According to r2SCAN, against HSE06's band edges, zinc on the indium site in Al3InP4 [P-43m] has an EA − EV of 0.19 eV and a deepest defect level measured from the nearest band edge of 0.19 eV.